Simulation summary

| formula | space group | method | volume per atom [Å³/atom] |
|---|---|---|---|
| Cs$_2$Pd$_3$Hg$_4$Pb | R$\bar{3}$m | r2SCAN | 29.5 |